Simulation summary

## potassium chromium disulfide (KCrS₂) (R3̄m, rhombohedral)
r2SCAN results
u_rms of K along c at 298 K: 0.109 Å
298 K rms displacement ⟨u_⊥c²⟩^(1/2) of potassium atoms: 0.117 Å
u_rms of Cr along c at 298 K: 0.081 Å
298 K rms displacement ⟨u_⊥c²⟩^(1/2) of chromium atoms: 0.072 Å
u_rms of S along c at 298 K: 0.084 Å
298 K rms displacement ⟨u_⊥c²⟩^(1/2) of sulfur atoms: 0.081 Å

## BaMnO₇P₂ (P2₁/c, monoclinic)
r2SCAN+U results
rms displacement of P along the a axis at 298 K: 0.080 Å
r.m.s. amplitude of vibration of phosphorus parallel to the b axis at 298 K: 0.077 Å
u_rms of P along c at 298 K: 0.084 Å
rms displacement of O along the a axis at 298 K: 0.113 Å
r.m.s. amplitude of vibration of oxygen parallel to the b axis at 298 K: 0.103 Å
u_rms of O along c at 298 K: 0.118 Å